Simulation summary

DFT-r2SCAN gives GdCdSn in P63/mmc a magnetization M of 0.00 μB/atom.

DFT-r2SCAN predicts that Mo3N2H in P63/mmc has a magnetization M of 0.00 μB/atom.

DFT-r2SCAN gives Gd3MnGaS7 in P63, No. 173 a magnetization M of 0.00 μB/atom.

MVS gives CrMg2AuN in P4/mmm, No. 123 (remark: not the ground state) a magnetization M of 0.60 μB/atom.

DFT-r2SCAN gives a (10-10)-oriented surface of Sc2Co3Al in P63/mmc, No. 194 (4.3 Å slab) a magnetization M of 0.60 μB/atom.

DFT-r2SCAN gives BaZnTi2N4 in P4/nmm, No. 129 a magnetization M of 0.00 μB/atom.

r2SCAN+U predicts that NiTiAsO6 in P-31c, No. 163 has a magnetization M of 0.00 μB/atom.

r2SCAN+rVV10 gives TaNb2Se5 in P1, No. 1 (remark: the magnetic order is undecided) a magnetization M of 0.01 μB/atom.

DFT-HSE06 predicts that SrLaTa2O3N3 in P1, No. 1 has a magnetization M of 0.00 μB/atom.

r2SCAN+rVV10 gives TlAgPuTe3 in Cmcm a magnetization M of 0.00 μB/atom.

DFT-HSE06 gives LaCoRhPt3 in Imma (remark: not the ground state) a magnetization M of 0.47 μB/atom.

DFT-r2SCAN predicts that In2NpO6 in P42/mnm has a magnetization M of 0.00 μB/atom.